Compound  Symmetry  Case  Functional  Remark  Formation energy [eV atom⁻¹]  expt.
K4Er3TmTe8  R-3m  -  r²SCAN+rVV10  -  -1.64  -
KCuHgCl5  C2/c  -  r²SCAN+U+rVV10  -  -1.08  -
Ba2Ag2In  Immm  -  PET-MAD-S 1.6 (machine-learned potential)  -  -0.40  -
TiCuGaAl  Pmmm  -  hybrid DFT (HSE06)  -  -0.41  -
K2Na  P4_2/mnm  -  DFT (r2SCAN)  -  0.02  -
Y6Mg23Zn  Fm-3m  -  DFT (r2SCAN)  -  -0.10  -
Pb17BiTi6O36  Cm  -  r²SCAN+rVV10  -  -1.77  -
K2GeSi6O15  P-1  -  DFT (r2SCAN)  -  -2.79  -
BaRuP  P4/nmm  -  r²SCAN+rVV10  -  -0.97  -
AgGaTe2  I-42d  -  HSEsol  -  -0.37  formation enthalpy -0.3633 eV/atom
Cr4Fe2AlGa  Pmmn  2 + 2 superlattice  DFT (PBEsol)  -  -0.11  -
Na2CaHfSe4  P2/m  -  DFT (r2SCAN)  -  -1.70  -
Ge2SeTe  Pmn2_1  -  r²SCAN+rVV10  -  -0.10  -
Mo3VSe5Te3  Pm  -  DFT-LDA  doubtful: it includes the strain energy of another functional's geometry  -0.50  -
Pt9SnSb2  P2/m  -  DFT (r2SCAN)  -  -0.20  -
Sc6PdCu5  Cmmm  -  DFT (r2SCAN)  -  -0.38  -